| Formula | Space group | System | experimental value | Functional | Remark | Result |
|---|---|---|---|---|---|---|
| Re2SeTe3 | P-1 | neutral Se vacancy, 36-atom cell | - | HSE06 | - | theoretical largest gap near E_F 0.567 eV; theoretical highest occupied to lowest unoccupied eigenvalue gap 0.567 eV |
| kesterite Cu₂MgSnSe₄ | - | - | Cu2MgSnSe4 (tetragonal, I-42m): density 5.188 g/cm³ (polycrystal, directly measured) | r2SCAN | - | energy above the convex hull 21 meV atom⁻¹; cohesive energy per atom 3.47 eV per atom; crystal density 5.07 g/cm^3; heat of formation with spin-orbit effects included -0.612 eV per atom |
| tetragonal MgF₂ (101) with a hexagonal Re (101̄0) overlayer | - | - | - | r2SCAN+rVV10 with HSE06 band edges | this method failed a lab check: a barrier's change between two metals on one substrate | electron Schottky barrier 2.90 eV; hole Schottky barrier 6.73 eV |
| LaMn₂GeN | Cmcm, no. 63 | - | - | r2SCAN | - | single-crystal elastic constant C11 179 GPa; single-crystal elastic constant C12 47.5 GPa; single-crystal elastic constant C13 73.3 GPa; single-crystal elastic constant C22 182 GPa; single-crystal elastic constant C23 43.2 GPa; single-crystal elastic constant C33 177 GPa |